First-principles data

## melt-quenched amorphous Ni0.5B0.4Ta0.1
r2SCAN results
remark: a learned potential made the glass; not converged
thermopower at 300 K: 2.0 μV/K